A substitutional P impurity at the S site (PS) in trigonal InGeS3 (P-31m) was studied in hybrid DFT (HSE06), where its (0/+) CTL above the VBM equals 0.74 eV, its donor ionization energy (0/+) equals 1.17 eV, its acceptor ionization energy (−/0) equals 0.76 eV and its (−/0) CTL below the CBM equals 1.16 eV.
TlF3 (Pnma) was studied in DFT (r2SCAN), where its root-mean-square displacement of Tl along one axis at 0 K equals 0.032 angstrom and its root-mean-square displacement of F along one axis at 0 K equals 0.064 angstrom.